DFT results

According to r2SCAN, Eu3Cu2In9 (Immm) has a unit cell volume of 686.6 Å³ and a number of formula units Z of 2.
According to MACE-MPA-0 (machine-learned potential), SnRh4Y2Mg2Si3 (#12) has a unit cell volume of 858.9 Å³, a number of atoms in the cell of 48 and a volume per atom of 17.89 Å³.
At the PBEsol level, SnGe2C (#160) shows a unit cell volume (hexagonal axes, 12 atoms) of 231.4 Å³.
At the r2SCAN level, Ba2TiMoO6 (Fm-3m) shows a unit cell volume (40 atoms) of 521.2 Å³.
At the PET-OMat-S (machine-learned potential) level, TiAlSi (Fdd2) shows a unit cell volume of 366.8 Å³ and a number of formula units Z of 8.
According to PBE, BeNaAs (#194) has a unit cell volume (6 atoms) of 114.1 Å³.
According to r2SCAN, Am6TeO12 (R-3) has a unit cell volume (hexagonal axes, Z = 3) of 847.6 Å³.
According to optB88-vdW, Mo (Im-3m) has a unit cell volume of 31.63 Å³, a number of atoms in the cell of 2 and a volume per atom of 15.81 Å³.
At the PBEsol level, Co3SmB2 (#191) shows a unit cell volume (Z = 1) of 63.82 Å³ and a volume per atom of 10.64 Å³.
At the r2SCAN level, rock-salt HfB (Fm-3m) shows a unit cell volume of 112.4 Å³, a number of formula units Z of 4 and a volume per atom of 14.05 Å³.
According to PBEsol, GaBN2 (#156) has a unit cell volume (Z = 1) of 34.21 Å³.
At the MS-PBEl level, OsVLiGe (#216) shows a unit cell volume (16 atoms) of 208.4 Å³.